Computed values

compound & symmetry & functional & result \\
\hline
trigonal CoPtF$_{6}$ & No. 163 & r2SCAN+U & unit-cell volume 192.2 Å³; number of formula units Z 2 \\
tetragonal Sr$_{2}$Pt$_{4}$Si$_{2}$AsP & No. 119 & r2SCAN meta-GGA & unit cell volume 376.4 Å³; number of formula units Z 2 \\
rhombohedral AlB$_{3}$As$_{4}$ & No. 160 & GFN1-xTB (tight binding) & cell volume (hexagonal axes, 24 atoms) 360.5 Å³ \\
orthorhombic NbO(AsO$_{4}$) & No. 62 & r2SCAN meta-GGA & unit cell volume (28 atoms) 443.0 Å³; volume per atom 15.82 Å³ \\
rhombohedral BiNiO$_{3}$ & No. 161 & r2SCAN+U & volume of the unit cell (hexagonal axes) 367.5 Å³; number of atoms in the cell 30 \\
trigonal NaMnMoF$_{6}$ & No. 163 & r2SCAN+U & unit cell volume (Z = 2) 249.1 Å³; volume per atom 13.84 Å³ \\
rhombohedral Y$_{2}$Zr$_{2}$N$_{3}$ & No. 166 & r2SCAN meta-GGA & unit-cell volume (hexagonal axes, 21 atoms) 321.9 Å³ \\
cubic Rb$_{2}$TeBr$_{6}$ & - & vdW-DF & unit cell volume 1322 Å³; number of formula units Z 4 \\
rhombohedral TiWN$_{2}$ & No. 166 & r2SCAN meta-GGA & unit cell volume (hexagonal axes, 12 atoms) 117.1 Å³ \\
rhombohedral InGaAsP & No. 160 & r2SCAN meta-GGA & conventional cell volume (hexagonal axes, 12 atoms) 291.0 Å³ \\
cubic VMnRuOs & No. 216 & r2SCAN meta-GGA & unit-cell volume 217.0 Å³; number of formula units Z 4 \\
orthorhombic SrMg$_{2}$InSn & No. 42 & HSE06 hybrid DFT & unit cell volume 561.4 Å³; number of atoms in the cell 20; volume per atom 28.07 Å³ \\
Ni2AuCu & I-4m2 & DFT (PBEsol) & cell volume V 98.16 Å³; number of atoms in the cell 8; volume per atom 12.27 Å³ \\
orthorhombic Ba$_{2}$Rh$_{3}$Bi$_{5}$ & No. 72 & r2SCAN+rVV10 & volume of the unit cell (Z = 4) 1068 Å³ \\
Mg2RuIn & P63/mmc & rMS-RPBEl & cell volume V (Z = 2) 157.4 Å³ \\
cubic W & No. 229 & rev-vdW-DF2 & volume of the unit cell 31.86 Å³; number of atoms in the cell 2 \\